r2SCAN predicts that the zirconium ruthenium nitride Zr3RuN (space group Cmcm) has an average Bader charge of Zr of 1.42 e, an average Bader charge of Ru of -2.33 e and an average Bader charge of N of -1.92 e.
r2SCAN+rVV10 predicts that Y3Te2S (space group P-3m1) has an average Bader charge of Y of 1.64 e, an average Bader charge of Te of -1.54 e and an average Bader charge of S of -1.84 e.